Measurements on Dy2O3 (Mn2O3 type, Ia-3) find a density of 8.164 g/cm³ (298 K, X-ray).
Q: What does r2SCAN give for rhombohedral Dy2O3 (space group R-3c)?
A: The density is 8.55 g/cm³.

Q: What does r2SCAN give for cubic Cd2Nb2O6F (space group Fd-3m)?
A: The density is 6.08 g/cm³, the energy above competing phases is 114 meV/atom, the cohesive energy is 5.35 eV/atom and the states at Fermi level is 0.07 per eV per atom.

Task: estimate the r2SCAN result for trigonal WCrSi4C6 (space group P3m1).
Answer: density 5.302 g/cm³, mean distance to the nearest neighbour 1.902 Å, lattice constant a 3.097 Å, lattice constant c 15.84 Å and mean distance from the Cr site to its 4 nearest neighbours 1.954 Å

Q: What does r2SCAN+rVV10 give for tetragonal CuGa3P2Se2 (space group P-4m2)?
A: The density is 4.91 g/cm³, the energy above competing phases is 8 meV/atom and the cohesive energy is 3.74 eV/atom.

Task: estimate the r2SCAN+rVV10 result for In7Bi3 (space group Cmmm).
Answer: density 8.42 g/cm³

Task: estimate the r2SCAN result for tetragonal Sc5SbTe4 (space group I4/m).
Answer: density 5.58 g/cm³, energy above competing phases 55 meV/atom, cohesive energy 4.43 eV/atom and states at Fermi level 0.71 per eV per atom

Task: estimate the r2SCAN+rVV10 result for Sr2SnBi2 (space group Immm).
Answer: density 6.92 g/cm³, energy above competing phases 39 meV/atom, cohesive energy 3.27 eV/atom and states at Fermi level 0.37 per eV per atom

Q: What does r2SCAN+U give for tetragonal Ac2CuFeO6 (space group I4/m)?
A: The density is 9.03 g/cm³ and the energy above competing phases is -16 meV/atom.